Computed values

With r2SCAN with HSE06 band edges, we obtain for an Al atom occupying a Zr lattice site (AlZr) in Cu₄Zr₇S₁₆ (#160) (site 3a at 0 0 0.81, in the growth that favours it most) (remark: further charges may be stable) an E_form at the VBM (q = +1) of 1.46 eV and an E_form at the VBM (q = -1) of 1.59 eV.